Calculated properties

| Formula | Space group | System | Functional | Remark | Result | experiment |
|---|---|---|---|---|---|---|
| rhombohedral Ag2Cl6InLi | R3 | - | PBEsol | - | hole mass (harmonic mean over directions) 2.823 m_e | - |
| MgScNO | Pbcm | at 1.5 GPa | PBEsol | doubtful | hole mass (harmonic mean over directions) 0.481 m_e | - |
| ScCa2BiO6 | R3 | - | LDA | - | hole mass (harmonic mean over directions) 2.813 m_e | - |
| orthorhombic ordered Cs0.5Rb0.5AuO2 | Amm2 | - | r2SCAN | doubtful | hole mass (harmonic mean over directions) 2.146 m_e | - |
| AuP3O8 | C2/m | - | LDA | - | hole mass (harmonic mean over directions) 3.951 m_e | - |
| monoclinic SSeSn | Pc | m/n superlattice, m = 2, n = 2 | PBEsol | - | hole mass (harmonic mean over directions) 0.476 m_e | - |
| monoclinic ordered CuInS1.5Te0.5 | C2 | - | r2SCAN | - | hole mass (harmonic mean over directions) 0.262 m_e | - |
| monoclinic CdCu2Se2SiTe2 | C2 | -3% [001] uniaxial strain | PBEsol | - | hole mass (harmonic mean over directions) 0.142 m_e; energy relative to the unstrained cell 2.900 meV/atom; uniaxial stress, positive in tension -1.197 GPa | - |
| hexagonal diamond silicon | P63/mmc | +1.5% shear deformation between [0001] and [1-100] | GFN1-xTB (tight binding) | - | hole mass (harmonic mean over directions) 0.377 m_e; energy relative to the unstrained cell 0.537 meV/atom; shear stress 0.520 GPa | unstrained Si (Fd-3m): hole mass = 0.5 m_e (single effective mass) |
| monoclinic BeSeTeZn | Cc | - | LDA | - | hole mass (harmonic mean over directions) 0.271 m_e; energy of mixing from BeZnTe2 and BeZnSe2 in the I-42d structure 17.47 meV/atom | - |
| In3Al3S2Te4 | Cm | - | rev-vdW-DF2 | - | hole mass (harmonic mean over directions) 0.483 m_e | - |
| La2AlLuO6 | Pm | -1% uniaxial strain along [001] | r2SCAN | doubtful | hole mass (harmonic mean over directions) 2.122 m_e | - |
| Ca2CdWO6 | R3 | - | HSE06 | doubtful | hole mass (harmonic mean over directions) 3.778 m_e | - |
| Zn4SeTe2S | Cm | +1.6% uniaxial strain along [001] | r2SCAN | - | hole mass (harmonic mean over directions) 0.321 m_e; energy relative to the unstrained cell 1.351 meV/atom; uniaxial stress, positive in tension 1.150 GPa | - |
| tetragonal BaFKS | P4/nmm | - | PBEsol | - | hole mass (harmonic mean over directions) 1.594 m_e; shear modulus (Hill average) 15.26 GPa; Young's modulus (Hill average) 40.11 GPa; elastic constant C11 66.88 GPa; elastic constant C12 14.76 GPa | - |
| tetragonal H5K2Sc | P4/mmm | - | LDA (VWN) | - | hole mass (harmonic mean over directions) 2.533 m_e | - |
| Li3VSSe3 | R3m | - | r2SCAN | doubtful | hole mass (harmonic mean over directions) 1.597 m_e | - |
| AgZn2GaSe4 | Fmm2 | - | HSE06 | - | hole mass (harmonic mean over directions) 0.353 m_e | - |
| tetragonal AsGaS4 | I-4 | - | mBJ | doubtful | hole mass (harmonic mean over directions) 1.247 m_e | - |
| monoclinic CdI3 | C2 | biaxial ε_∥ = +2.4%, (100) plane | PBEsol | - | hole mass (harmonic mean over directions) 1.401 m_e; median energy of the optical transitions 4.619 eV; energy relative to the unstrained cell 1.409 meV/atom; mean in-plane stress, positive in tension 0.239 GPa | - |
| tetragonal HfO4Sn | P-4m2 | - | PBEsol | - | hole mass (harmonic mean over directions) 1.630 m_e | - |
| orthorhombic ordered In0.5Ga0.5P | Cmmm | m/n superlattice, m = 1, n = 1 | SCAN+rVV10 | - | hole mass (harmonic mean over directions) 0.231 m_e | - |
| Rb2KTa2NbO9 | P3m1 | - | HSE06 | doubtful | hole mass (harmonic mean over directions) 1.431 m_e | - |
| orthorhombic ordered Rb0.5Li0.5HCl2 | I222 | - | HSE06 | doubtful | hole mass (harmonic mean over directions) 1.938 m_e | - |